Simulation summary

vanadium(III) oxyfluoride (VOF) in No. 62 by r²SCAN+U → electron effective mass along the c axis 2.6 m_0, electron effective mass along a 14 m_0, me* along b 19 m_0
MnCoB in No. 51 by DFT-r2SCAN → elastic tensor component C11 428 GPa, elastic tensor component C12 153 GPa, elastic tensor component C13 128 GPa, elastic tensor component C22 354 GPa, elastic tensor component C23 164 GPa, elastic tensor component C33 458 GPa